First-principles data

With r2SCAN meta-GGA, we obtain for LiNbIrAl (F-43m, cubic) a cell volume V (Z = 4) of 231.2 Å³.
With DFT-LDA, we obtain for triiron aluminide (Fm-3m, cubic) a cell volume V (Z = 4) of 170.1 Å³.
With r2SCAN meta-GGA, we obtain for SrAg3GaSe4 (P42/mmc, tetragonal) a cell volume V of 433.1 Å³ and a number of formula units Z of 2.
Calculations on KCaSb (F-43m, cubic) with r2SCAN meta-GGA yield a cell volume V (Z = 4) of 468.4 Å³.
With CHGNet 0.3.0+D3(BJ) (machine-learned potential), we obtain for cubic cesium lead bromide (Pm-3m, cubic) a cell volume V (Z = 1) of 211.0 Å³.
Calculations on BaNi3Zn2 (P6/mmm, hexagonal) with r2SCAN meta-GGA yield a cell volume V of 97.14 Å³ and a number of formula units Z of 1.
Calculations on Na2UO3 (C2/m, monoclinic) with DFT (PBEsol) yield a cell volume V of 336.5 Å³ and a number of atoms in the cell of 24.
Calculations on NaPd2H2 (P-3m1, trigonal) with DFT (PBEsol) yield a cell volume V (Z = 1) of 54.45 Å³.
With r2SCAN meta-GGA, we obtain for Y4NiPd (C2/c, monoclinic) a cell volume V (24 atoms) of 613.4 Å³.
Calculations on Pb6Te3Se2S (Pmm2, orthorhombic) with r2SCAN meta-GGA yield a cell volume V of 382.9 Å³, a number of atoms in the cell of 12 and a volume per atom of 31.91 Å³.
With DFT-LDA, we obtain for Hg2SSe (Amm2, orthorhombic) (remark: doubtful: it relaxed to a cell whose proportions differ from the given one's by over 8%) a cell volume V of 165.5 Å³, a number of formula units Z of 2 and a volume per atom of 20.69 Å³.
With DFT (PBEsol), we obtain for Ta2InSe2S2 (Cm) a cell volume V (28 atoms) of 627.6 Å³.
Calculations on AgPtInO4 (Imma, orthorhombic) with r2SCAN meta-GGA yield a cell volume V of 377.7 Å³ and a number of atoms in the cell of 28.
With r2SCAN meta-GGA, we obtain for HfZrPt4Zn2 (P4/mmm, tetragonal) a cell volume V of 128.2 Å³, a number of formula units Z of 1 and a volume per atom of 16.02 Å³.
With r²SCAN+rVV10, we obtain for Cs8H3O (R-3m, rhombohedral) a cell volume V (hexagonal axes, Z = 3) of 1776 Å³ and a volume per atom of 49.32 Å³.
With DFT (PBEsol), we obtain for Ru2AuAl3 (Cmmm, orthorhombic) a cell volume V (12 atoms) of 165.5 Å³.
Calculations on Ag2ThBr6 (Pnnm, orthorhombic) with r²SCAN+rVV10 yield a cell volume V of 547.4 Å³, a number of atoms in the cell of 18 and a volume per atom of 30.41 Å³.
Calculations on LiFe2CrRh2O8 (P43212, tetragonal) with r²SCAN+U yield a cell volume V of 584.6 Å³ and a number of atoms in the cell of 56.
With SevenNet-0 (machine-learned potential), we obtain for HfZrGe2O8 (I-4, tetragonal) a cell volume V of 256.4 Å³ and a number of formula units Z of 2.
With r2SCAN meta-GGA, we obtain for ZrSnTe4 (P2/m, monoclinic) a cell volume V (Z = 1) of 204.2 Å³.
With r2SCAN meta-GGA, we obtain for SrAgSBr (P4/nmm, tetragonal) a cell volume V (Z = 2) of 207.0 Å³.
With r2SCAN meta-GGA, we obtain for Li5InO4 (C2) a cell volume V of 195.4 Å³, a number of formula units Z of 2 and a volume per atom of 9.770 Å³.
With r2SCAN meta-GGA, we obtain for Cu2BeSiS4 (I-4, tetragonal) a cell volume V (16 atoms) of 265.0 Å³ and a volume per atom of 16.56 Å³.
With SCAN, we obtain for hafnium disilicide (Fm-3m, cubic) a cell volume V of 238.9 Å³ and a number of formula units Z of 4.
Calculations on BiGaF6 (R-3, rhombohedral) with DFT (PBEsol) (remark: doubtful) yield a cell volume V (hexagonal axes) of 367.0 Å³ and a number of atoms in the cell of 24.
With r²SCAN+rVV10, we obtain for Y3HgInCl12 (Cm, monoclinic) a cell volume V (68 atoms) of 2085 Å³ and a volume per atom of 30.66 Å³.
With DFT (PBEsol), we obtain for TaMn2B6 (P6/mmm, hexagonal) a cell volume V (9 atoms) of 71.17 Å³ and a volume per atom of 7.908 Å³.
With r2SCAN meta-GGA, we obtain for Li5Pt2Si (P-4m2) a cell volume V of 106.5 Å³ and a number of formula units Z of 1.
With PET-OMat-S (machine-learned potential), we obtain for CsLi2AsBr6 (R-3) a cell volume V (hexagonal axes, 30 atoms) of 1063 Å³ and a volume per atom of 35.43 Å³.
Calculations on Fe7CoAlSn (R3m, rhombohedral) with r2SCAN meta-GGA yield a cell volume V (hexagonal axes) of 378.3 Å³ and a number of atoms in the cell of 30.
With WC, we obtain for AgLi7O4 (P2/m) a cell volume V (Z = 1) of 152.2 Å³.
With MACE-MPA-0 (machine-learned potential), we obtain for In2SiGeO7 (Cm, monoclinic) a cell volume V (22 atoms) of 284.9 Å³.